{"compound": "LaIn2O4", "space_group": "Cmcm", "method": "hybrid DFT (HSE06)", "unit cell volume [Å³]": 399.5, "number of atoms in the cell": 28, "volume per atom [Å³]": 14.27}
{"compound": "orthorhombic Ti2NbAl9", "space_group": "Fmmm, No. 69", "method": "hybrid DFT (HSE06)", "unit cell volume (48 atoms) [Å³]": 753.1, "volume per atom [Å³]": 15.69}
{"compound": "PbSnTe2", "space_group": "Pmm2", "method": "PET-MAD-S 1.6 (machine-learned potential)", "unit cell volume (4 atoms) [Å³]": 136.4}
{"compound": "trigonal Ca2OF2", "space_group": "P-3m1, No. 164", "method": "DFT-LDA", "unit cell volume (Z = 1) [Å³]": 63.96}
{"compound": "tetragonal Y2MnPt3Si4", "space_group": "P-4m2, No. 115", "method": "HSE12s", "unit cell volume (Z = 1) [Å³]": 166.1, "volume per atom [Å³]": 16.61}
{"compound": "NiAg3", "space_group": "Pm-3m", "method": "hybrid DFT (HSE06)", "unit cell volume (Z = 1) [Å³]": 63.22}
{"compound": "orthorhombic MoWN4", "space_group": "Pmm2, No. 25", "method": "DFT (r2SCAN)", "unit cell volume [Å³]": 56.92, "number of formula units Z": 1}
{"compound": "BaBiO2Cl", "space_group": "Cmcm", "method": "PET-MAD-S 1.6 (machine-learned potential)", "unit cell volume (Z = 4) [Å³]": 441.1}
{"compound": "YScHf", "space_group": "Cmcm", "method": "DFT (r2SCAN)", "unit cell volume (Z = 4) [Å³]": 316.9}
{"compound": "Pd5AuCd2", "space_group": "I4/mmm", "method": "SevenNet-l3i5 (machine-learned potential)", "unit cell volume [Å³]": 268.1, "number of atoms in the cell": 16}
{"compound": "wurtzite InSb", "method": "r2SCAN+rVV10", "unit cell volume (Z = 2) [Å³]": 139.1, "volume per atom [Å³]": 34.77}
{"compound": "monoclinic Ag2CdSiSeTe3", "space_group": "Cm, No. 8", "method": "DFT (PBEsol)", "unit cell volume [Å³]": 464.2, "number of formula units Z": 2}
{"compound": "Li11Mn2Rh7O20", "space_group": "P-1", "method": "r2SCAN+U", "unit cell volume (40 atoms) [Å³]": 364.0, "volume per atom [Å³]": 9.100}
{"compound": "orthorhombic CaLaIrPt", "space_group": "Amm2, No. 38", "method": "vdW-DF-C09", "unit cell volume [Å³]": 180.8, "number of atoms in the cell": 8}
{"compound": "hexagonal Ti4AuInC2", "space_group": "P-6m2, No. 187", "method": "DFT (r2SCAN)", "unit cell volume (8 atoms) [Å³]": 115.4}
{"compound": "CaSrSTe", "space_group": "R3m", "method": "DFT (PBEsol)", "unit cell volume (hexagonal axes) [Å³]": 344.5, "number of formula units Z": 3, "volume per atom [Å³]": 28.71}
{"compound": "rhombohedral CuNbO3", "space_group": "R3c, No. 161", "method": "r2SCAN+U", "unit cell volume (hexagonal axes, Z = 6) [Å³]": 335.1, "volume per atom [Å³]": 11.17}
{"compound": "trigonal InGa2Al3As6", "space_group": "P3m1, No. 156", "method": "hybrid DFT (HSE06)", "unit cell volume (12 atoms) [Å³]": 285.8}
{"compound": "Na2BeH4", "space_group": "Fddd", "method": "DFT (r2SCAN)", "unit cell volume (Z = 8) [Å³]": 620.5, "volume per atom [Å³]": 11.08}
{"compound": "Sn3P4", "space_group": "P-43m", "method": "PET-OMAD-S (machine-learned potential)", "unit cell volume [Å³]": 170.3, "number of formula units Z": 1, "volume per atom [Å³]": 24.33}
{"compound": "rhombohedral ordered Cd0.25Hg0.25Zn0.5Se", "space_group": "R3m, No. 160", "method": "DFT-LDA", "unit cell volume (hexagonal axes) [Å³]": 591.8, "number of atoms in the cell": 24}
{"compound": "hexagonal HfPdSb", "space_group": "P-62m, No. 189", "method": "DFT (PBEsol)", "unit cell volume [Å³]": 171.0, "number of atoms in the cell": 9}
{"compound": "rhombohedral NpHTeI", "space_group": "R3m, No. 160", "method": "r2SCAN+rVV10", "unit cell volume (hexagonal axes, 12 atoms) [Å³]": 315.7, "volume per atom [Å³]": 26.31}
{"compound": "monoclinic ordered Sn0.25Ge0.25Si0.5O2", "space_group": "Pm, No. 6", "method": "DFT-LDA", "unit cell volume [Å³]": 107.7, "number of atoms in the cell": 12}
{"compound": "orthorhombic Hf3Si3N8", "space_group": "Imm2, No. 44", "method": "DFT (PBE)", "unit cell volume (28 atoms) [Å³]": 320.3, "volume per atom [Å³]": 11.44}
{"compound": "Hf6TaNbC8", "space_group": "C2/m", "method": "SevenNet-0 (machine-learned potential)", "unit cell volume [Å³]": 391.3, "number of formula units Z": 2, "volume per atom [Å³]": 12.23}
{"compound": "LuNi4Ge", "space_group": "F-43m", "method": "hybrid DFT (HSE06)", "unit cell volume (24 atoms) [Å³]": 316.6, "volume per atom [Å³]": 13.19}
{"compound": "PbZrO3", "space_group": "Amm2", "method": "DFT (r2SCAN)", "unit cell volume [Å³]": 146.2, "number of atoms in the cell": 10}
{"compound": "orthorhombic ScNiGa", "space_group": "Pnma, No. 62", "method": "DFT (PBE)", "unit cell volume [Å³]": 190.7, "number of formula units Z": 4}
{"compound": "tetragonal In2PN", "space_group": "P-4m2, No. 115", "method": "DFT-LDA", "unit cell volume [Å³]": 78.69, "number of atoms in the cell": 4, "volume per atom [Å³]": 19.67}
{"compound": "β-cristobalite SiO2", "space_group": "I-42d", "method": "DFT (PBEsol)", "unit cell volume [Å³]": 182.0, "number of formula units Z": 4}
{"compound": "CaTcO3", "space_group": "Pnma", "method": "r2SCAN+rVV10", "unit cell volume (20 atoms) [Å³]": 229.8}